| Crystal | Symmetry | Method | Remark | Total spin moment [μB per formula unit] |
|---|---|---|---|---|
| Ru3Cu3Al2 | R-3m | LDA | another spin order may be lower | 1.52 |
| GaCrS3 | C2/m | PBE | - | 0.00 |
| B2 CaCd | Pm-3m | r2SCAN | - | 0.00 |
| Ta3Au2B4 | Immm | r2SCAN | - | 0.00 |
| TbAl2Ge2 | P-3m1 | PBEsol | other calculations of this phase find no net moment | 5.78 |
| Zn2BeO3 | Imm2 | r2SCAN | - | 0.00 |
| perovskite RbMnF3 | - | r2SCAN+rVV10 | in its own antiferromagnetic order | 0.00 |
| BaRhAsO6 | P-31c | MS0 | another spin order may be lower | 2.00 |